With N12, we obtain for MgTi2Cr (space group No. 123) an elastic constant C13 of 68.49 GPa, an elastic constant C33 of 85.03 GPa, an elastic constant C44 of 7.78 GPa, a Poisson's ratio (Hill average) of 0.421, a longitudinal speed of sound in a polycrystal of 5.024 km/s and a transverse speed of sound in a polycrystal of 1.859 km/s.
With r²SCAN+rVV10, we obtain for Na3Bi2MnSe6 (space group No. 2) a hole mass (at 21° from [1−10]) of 0.69 m_e, a hole mass (at 13° from [111]) of 1.0 m_e and a hole mass (at 18° from [01−1]) of 1.5 m_e.
With r2SCAN, we obtain for Ca2Ir3InGa4 (space group No. 115) an electrons per atom (filled shells, Ga 4s) of 1.2, a band centre from the Fermi level (filled shells, Ga 4s) of -6.92 eV, an electrons per atom (filled shells, Ga 4p) of 2.3 and a band centre from the Fermi level (filled shells, Ga 4p) of -3.44 eV.
With r2SCAN, we obtain for SrNiN3 (space group No. 12) a static permittivity of 10.9.
Calculations on Pmn21 Cu2ZnSiS4(110) on R-3m Bi2Te3(0001) with r²SCAN+rVV10 with HSE06 band edges yield a valence offset (film less substrate) of 0.0824 eV and a conduction offset (film less substrate) of 2.52 eV.
Calculations on CaRh2Ga3 (space group No. 63) with r2SCAN yield a bulk modulus of 98 GPa.
With PBEsol, we obtain for B2PAs (space group No. 122) (+1.6% (100) biaxial strain) a lattice constant c of 9.433 Å, a density of 4.120 g/cm³, a mean distance to the nearest neighbour of 2.003 Å, a shortest distance from As to its first shell of neighbours of 2.082 Å, a longest distance from As to its first shell of neighbours of 2.083 Å and a strain normal to the (100) plane of -0.799 %.
Calculations on La4Co2Cu (space group No. 63) with r2SCAN yield a colour CIELAB (L*) of 83, a colour CIELAB (a*) of 1, a colour CIELAB (b*) of 1 and a colour CIELAB (C*) of 2.
With r²SCAN+rVV10, we obtain for rhombohedral bismuth selenide (space group No. 166) an elastic constant (C11) of 85.3 GPa, an elastic constant (C12) of 24.4 GPa, an elastic constant (C13) of 19.1 GPa, an elastic constant (C33) of 35.1 GPa, an elastic constant (C44) of 18.1 GPa and an elastic constant (C14) of -9.4 GPa.
Calculations on SrCa3Po4 (space group No. 221) (+1% (110) biaxial strain) with HSE06 yield a density of 5.888 g/cm³, a mean distance to the nearest neighbour of 3.317 Å, a shortest distance from Po to its first shell of neighbours of 3.317 Å, a longest distance from Po to its first shell of neighbours of 3.345 Å and a strain normal to the (110) plane of -0.814 %.
Calculations on Ca2Ga3Ge (space group No. 25) with r2SCAN yield a plasma frequency of 3.53 eV, a rms Fermi velocity of 6.57 ×10⁵ m/s, a resistivity times mean free path of 26.9 ×10⁻¹⁶ Ω m², a lowest plasma frequency of 3.30 eV, a highest plasma frequency of 3.86 eV and a resistivity times mean free path along best axis of 22.8 ×10⁻¹⁶ Ω m².
Measurements on GaSe (phase not stated) find a formation enthalpy of -158.99 kJ/mol (298 K). With PET-OMat-S (machine-learned potential), we obtain for GaSe (space group F-43m) an energy of formation of -0.23 eV/atom.